Computed values

* Ca5MnP4 (Cm): r²SCAN+rVV10 (remark: not the ground state) magnetic moment per formula unit 5.0 μB
* MgAs2I2 (R-3m): rev-vdW-DF2 magnetic moment per formula unit 0.00 μB